Computed values

- ThFeSbN (P4/nmm): r2SCAN linear response Curie-Weiss temperature from linear response -534 K
- NaMoO2 (R-3m): r2SCAN linear response Curie-Weiss temperature from linear response -1358 K
- Sr2CrRuO6 (Cmc2_1), transition: Curie: r2SCAN linear response Curie-Weiss temperature from linear response -1066 K, magnon bandwidth from linear-response theory 233 meV
- CsMnP (P4/nmm), transition: Néel: r2SCAN linear response Curie-Weiss temperature from linear response -2171 K, magnon bandwidth from linear-response theory 127 meV
- chromium(II) oxide (CrO) (P4_2/mmc), transition: Néel: r2SCAN linear response Curie-Weiss temperature from linear response -581 K, magnon bandwidth from linear-response theory 127 meV, spin-wave velocity (linear response) 41.2 km/s
- Mn2Fe2Ge (I4/mmm), transition: Néel: PBE linear response Curie-Weiss temperature from linear response -179 K, magnon bandwidth from linear-response theory 754 meV, spin-wave velocity (linear response) 21.2 km/s
- Rb3CrI5Cl (Amm2), transition: Néel: PBE linear response Curie-Weiss temperature from linear response -38 K, magnon bandwidth from linear-response theory 7 meV
- La2CuPtO6 (P2_1/m): r2SCAN linear response Curie-Weiss temperature from linear response -216 K, T_N^MFA (linear response) 423 K